Q: What does PET-MAD-S 1.6 (machine-learned potential) give for PdPtTe₂ [R3m]?
A: The volume of the conventional unit cell (hexagonal axes, 12 atoms) is 283.6 Å³ and the volume per atom is 23.63 Å³.